{"formula": "BiCuOTe", "sg": "P4/nmm", "xc": "HSE06 + spin-orbit coupling", "hole effective mass along the heaviest direction [mₑ]": 0.94, "DOS effective mass m*_DOS (holes) [mₑ]": 0.53, "valence band effective density of states Nv at 300 K [per cm³]": 9.6e+18}
{"formula": "SnGe₃Te₄", "sg": "R3m", "xc": "HSE06 + spin-orbit coupling", "hole effective mass along the heaviest direction [mₑ]": 0.13, "DOS effective mass m*_DOS (holes) [mₑ]": 0.095, "valence band effective density of states Nv at 300 K [per cm³]": 7.4e+17}